With r²SCAN+rVV10 with HSE06 band edges, we obtain for Nb_Ti in Ti₂RbBr₉ (P2/c) a zero-phonon line for hole capture in charge state 0 of 1.55 eV, a structural relaxation energy after a defect of charge 0 captures a hole of 0.46 eV, a mean phonon energy ħω for hole capture at q = 0 of 29 meV, a lower bound on the Huang–Rhys factor S for hole capture in charge state 0 of 15.9 and a peak photon energy emitted if hole capture by the 0 charge state is radiative of 1.09 eV.
With r²SCAN+rVV10 with HSE06 band edges, we obtain for Al vacancy in CdAl4Sb4S (R3m) (site 3a at 0 0 0.79, in the growth that favours it most) a ΔEf(q = -1) with the Fermi energy at the VBM of 3.10 eV, a ΔEf(q = -2) with the Fermi energy at the VBM of 3.70 eV and a ΔEf(q = -3) with the Fermi energy at the VBM of 4.92 eV.